Calculated properties

## TaSe4Cl6 (P-1)
r²SCAN+rVV10 results
effective mass of electrons (24° from the normal to the a–c plane): 1.4 m_e
m_e* (18° from [1−11]): 2.1 m_e
m_e* (19° from [11−1]): 5.8 m_e

## NpMo2O6 (neptunium molybdenum oxide) (P42/mnm)
r²SCAN+U results
electron mass m* in the basal (ab) plane: 10 m_e
electron effective mass m_e* along the c direction: 11 m_e

## Tl2PuI2Br4 (Immm)
r²SCAN+rVV10 results
electron effective mass m_e* along the c direction: 9.0 m_e
electron effective mass m_e* along the b direction: 22 m_e
effective mass of electrons along the crystallographic a axis: 24 m_e

## Li2Mn3TeO8 (C2/c)
r²SCAN+U results
m_e* (5° from [100]): 3.1 m_e
electron effective mass m_e* along the b direction: 7.4 m_e
effective electron mass at 5° to the ab-plane normal: 19 m_e

## CsNaZnBr4 (cesium sodium zinc bromide) (P21/m)
r²SCAN+rVV10 results
electron effective mass m_e* along the b direction: 0.36 m_e
effective mass of electrons at an angle of 6° to the crystallographic c axis: 0.38 m_e
m_e* (6° from a*): 0.39 m_e

## Ba2Mg2Bi3 (C2/m)
r²SCAN+rVV10 results
m_e* (20° from [101]): 0.22 m_e
electron effective mass m_e* along the b direction: 0.24 m_e
m_e* along [10−1]: 0.73 m_e

## Pb2CeF8 (lead cerium fluoride) (C2/m)
r²SCAN+rVV10 results
electron effective mass m_e* along the b direction: 6.3 m_e

## monoclinic Li2V2(PO4)3
r²SCAN+U results
m_e* (4° from [100]): 8.3 m_e
effective electron mass at 4° to the ab-plane normal: 38 m_e

## Ho(OH)S (P21/m)
r2SCAN meta-GGA results
electron effective mass m_e* along the b direction: 0.85 m_e
effective mass of electrons at an angle of 7° to the crystallographic c axis: 1.1 m_e
m_e* (7° from a*): 1.4 m_e

## AgScTe2 (silver scandium telluride) (P-3m1)
r²SCAN+rVV10 results
electron mass m* in the basal (ab) plane: 0.47 m_e
electron effective mass m_e* along the c direction: 0.89 m_e

## KAgZn2Cl6 (C2/c)
r²SCAN+rVV10 results
effective electron mass at 20° to the ab-plane normal: 0.38 m_e
m_e* (20° from [100]): 0.43 m_e
electron effective mass m_e* along the b direction: 0.50 m_e

## KLiB2Br8 (R-3)
r²SCAN+rVV10 results
electron mass m* in the basal (ab) plane: 0.90 m_e
electron effective mass m_e* along the c direction: 20 m_e